DFT results

Ca2Pt3Ag (R-3m) | PET-OMAD-S (machine-learned potential) | lowest zone-centre optic mode frequency (negative when imaginary) 51.68 cm-1
Mg₂Pd₃Sb (P-3m1, no. 164), ε_biax = -1.2% in the (0001) plane | HSE06 | lowest zone-centre optic mode frequency (negative when imaginary) 69.75 cm-1
Cu3Ga (Fm-3m) | LDA | lowest zone-centre optic mode frequency (negative when imaginary) 161.9 cm-1
Co2SiGe2 (P-3m1) | LDA | lowest zone-centre optic mode frequency (negative when imaginary) 146.2 cm-1
GaAlB2N4 (R3m) | PBEsol | lowest zone-centre optic mode frequency (negative when imaginary) 119.7 cm-1 | mean clamped-ion dielectric constant 5.122 | long-wavelength refractive index n∞ averaged over polarisation directions 2.263 | birefringence Δn (ne − no) 0.000
C15 TiCo₂ (Fd-3m, no. 227), +5.4% shear deformation between [001] and [110] | MEAM (force field) | lowest zone-centre optic mode frequency (negative when imaginary) 90.20 cm-1
sellaite (magnesium difluoride), relaxed from the rutile structure | PBEsol | lowest zone-centre optic mode frequency (negative when imaginary) 83.31 cm-1 | average κL at 300 K 20.15 W/(m·K) | in-plane (⊥ c) lattice thermal conductivity at 300 K 16.75 W/(m·K) | c-axis component of the lattice thermal conductivity tensor at 300 K 26.96 W/(m·K) | isotropic average of the lattice thermal conductivity tensor at 300 K in the absence of isotopic disorder 20.44 W/(m·K) [observed: thermal conductivity = 15 W/(m K) (293 K), thermal conductivity = 21 W/(m K) (single crystal, in the basal plane), thermal conductivity = 30 W/(m K) (single crystal, along c)]
HfRuCuSi₂ (I-4m2, no. 119), ε_biax = +2.25% in the (001) plane | HSE06 | lowest zone-centre optic mode frequency (negative when imaginary) 109.0 cm-1
Ba2RhPd (R3m) | HSE06 | lowest zone-centre optic mode frequency (negative when imaginary) 46.64 cm-1
Ti₅Ru (Cmmm, no. 65), under uniaxial strain of +3% in the [100] direction | HSE06 | lowest zone-centre optic mode frequency (negative when imaginary) 89.89 cm-1
beryllia (Pm-3n, no. 223), external pressure of 5 GPa | r2SCAN | lowest zone-centre optic mode frequency (negative when imaginary) 330.9 cm-1 | average κL at 300 K 67.85 W/(m·K) | isotropic average of the lattice thermal conductivity tensor at 300 K in the absence of isotopic disorder 68.00 W/(m·K) [observed: BeO (P63mc) at ambient pressure: thermal conductivity = 220 W/(m K)]
Sr₂Se₃ (I4₁md, no. 109) | PBEsol | lowest zone-centre optic mode frequency (negative when imaginary) 18.17 cm-1
NiMoO3 (R-3), +1% biaxial strain in the (0001) plane | PET-OMat-S (machine-learned potential) (remark: doubtful: it relaxed to a cell whose proportions differ from the given one's by over 8%) | lowest zone-centre optic mode frequency (negative when imaginary) 85.14 cm-1
Sn₃TeS₂Se₃ (P3m1, no. 156), in the unit cell of Pt₃TeS₂Se₃ | rVV10 | lowest zone-centre optic mode frequency (negative when imaginary) 44.20 cm-1
ZrWFe₂ (P4/mmm, no. 123) | PBEsol | lowest zone-centre optic mode frequency (negative when imaginary) 105.2 cm-1
LiMgTlF₄ (I4mm, no. 107) | PBEsol | lowest zone-centre optic mode frequency (negative when imaginary) 47.67 cm-1 | mean clamped-ion dielectric constant 2.612 | long-wavelength refractive index n∞ averaged over polarisation directions 1.616 | birefringence Δn (ne − no) -0.058
CsSrInBr₆ (P312, no. 149) | PET-MAD-S 1.6 (machine-learned potential) | lowest zone-centre optic mode frequency (negative when imaginary) 14.75 cm-1
ordered Ti₀.₅Zr₀.₅O₂ (Pmc2₁, no. 26) | PBEsol | lowest zone-centre optic mode frequency (negative when imaginary) 29.99 cm-1
ZnGeSe3 (R-3) | MACE-MPA-0 (machine-learned potential) | lowest zone-centre optic mode frequency (negative when imaginary) 48.87 cm-1
BaZnIn₃ (I-4m2, no. 119) | HISS | lowest zone-centre optic mode frequency (negative when imaginary) 35.87 cm-1
α-trisilicon tetranitride | r2SCAN | lowest zone-centre optic mode frequency (negative when imaginary) 203.3 cm-1 | mean clamped-ion dielectric constant 4.016 | long-wavelength refractive index n∞ averaged over polarisation directions 2.004 | birefringence Δn (ne − no) -0.013 [observed: refractive index = 2.1 (α, single crystal); Si3N4 (amorphous): electronic permittivity = 3.8]
CaLiBi (I4/mmm, no. 139) | WC | lowest zone-centre optic mode frequency (negative when imaginary) 49.77 cm-1
MoSi5Sn6 (P3m1) | r2SCAN | lowest zone-centre optic mode frequency (negative when imaginary) 17.75 cm-1
In5P4Sb (Imm2) | PBEsol | lowest zone-centre optic mode frequency (negative when imaginary) 39.25 cm-1
ScGaAl₂N₄ (P3m1, no. 156) | PBEsol | lowest zone-centre optic mode frequency (negative when imaginary) 112.6 cm-1 | mean clamped-ion dielectric constant 5.603 | average κL at 300 K 68.51 W/(m·K) | in-plane (⊥ c) lattice thermal conductivity at 300 K 87.19 W/(m·K) | c-axis component of the lattice thermal conductivity tensor at 300 K 31.15 W/(m·K) | isotropic average of the lattice thermal conductivity tensor at 300 K in the absence of isotopic disorder 70.01 W/(m·K)
Sr2Al2O5 (C2/m) | PBEsol | lowest zone-centre optic mode frequency (negative when imaginary) 106.4 cm-1 | mean clamped-ion dielectric constant 3.515 | average κL at 300 K 4.961 W/(m·K) | isotropic average of the lattice thermal conductivity tensor at 300 K in the absence of isotopic disorder 4.969 W/(m·K) | long-wavelength refractive index n∞ averaged over polarisation directions 1.875
ordered Ga₀.₇₅Al₀.₂₅Sb (Amm2, no. 38) | HSE06 | lowest zone-centre optic mode frequency (negative when imaginary) 46.58 cm-1
B₃As₂Sb (P3m1, no. 156), ε_biax = -1.5% in the (10-10) plane | PBEsol | lowest zone-centre optic mode frequency (negative when imaginary) 96.60 cm-1 | average κL at 300 K 331.9 W/(m·K) | in-plane (⊥ c) lattice thermal conductivity at 300 K 404.1 W/(m·K) | c-axis component of the lattice thermal conductivity tensor at 300 K 187.5 W/(m·K) | isotropic average of the lattice thermal conductivity tensor at 300 K in the absence of isotopic disorder 389.3 W/(m·K)
ScCu₂In₃ (P6/mmm, no. 191) | HSE06 | lowest zone-centre optic mode frequency (negative when imaginary) -57.92 cm-1
CrMn₂Ni (P4/mmm, no. 123) | MEAM (force field) | lowest zone-centre optic mode frequency (negative when imaginary) 167.0 cm-1
double perovskite tricalcium tungstate, ε_biax = +1.2% in the (100) plane | HSE06 | lowest zone-centre optic mode frequency (negative when imaginary) 75.52 cm-1
SrMg₂PAs (P3m1, no. 156) | PBEsol | lowest zone-centre optic mode frequency (negative when imaginary) 115.1 cm-1 | mean clamped-ion dielectric constant 8.464 | long-wavelength refractive index n∞ averaged over polarisation directions 2.909